{"compound": "BiCu₃InNi", "space_group": "P3m1", "method": "DFT-PBEsol", "volume per atom [A^3/atom]": 16.1}